Calculations on Au3In5Sn [Imm2, orthorhombic] with r2SCAN yield a unit cell volume (Z = 2) of 431.4 Å³ and a volume per atom of 23.96 Å³. Calculations on Cd4SnS5 [I4/mmm] with HSE06 yield a unit cell volume of 421.2 Å³ and a number of atoms in the cell of 20.